Computed values

Mg2Ag5Zn2 (P-6m2)
functional: r2SCAN meta-GGA
Ag 4d projected DOS at the Fermi level (states/eV per Ag atom): 0.031
Zn 3d projected DOS at the Fermi level (states/eV per Zn atom): 0.004

Ru2AlSn (P4/mmm)
functional: r2SCAN meta-GGA
Ru 4d projected DOS at the Fermi level (states/eV per Ru atom): 0.50
Al 3p projected DOS at the Fermi level (states/eV per Al atom): 0.099
Sn 5s projected DOS at the Fermi level (states/eV per Sn atom): 0.004
Sn 5p projected DOS at the Fermi level (states/eV per Sn atom): 0.093

BaAu11Ge (C2/m)
functional: r2SCAN meta-GGA
Ba 5d projected DOS at the Fermi level (states/eV per Ba atom): 0.34
Au 5d projected DOS at the Fermi level (states/eV per Au atom): 0.072
Ge 4s projected DOS at the Fermi level (states/eV per Ge atom): 0.10
Ge 4p projected DOS at the Fermi level (states/eV per Ge atom): 0.40

Ti2RhIr (Cmcm)
functional: r2SCAN meta-GGA
Ti 3d projected DOS at the Fermi level (states/eV per Ti atom): 0.50
Rh 4d projected DOS at the Fermi level (states/eV per Rh atom): 0.30
Ir 5d projected DOS at the Fermi level (states/eV per Ir atom): 0.12